According to BSE on r2SCAN, the magnesium gallium tin nitride MgGa2SnN4 (Pmn21, orthorhombic) has a N K-edge linear dichroism of 1.35 Mb and an E_CBM − E_peak for the first N K-edge XANES peak (BSE) of -1.3 eV.